First-principles data

formula & method & unit cell volume (2 atoms) [Å³] & volume per atom [Å³] \\
\hline
B2 MgY & PET-OMat-S (machine-learned potential) & 54.76 & 27.38 \\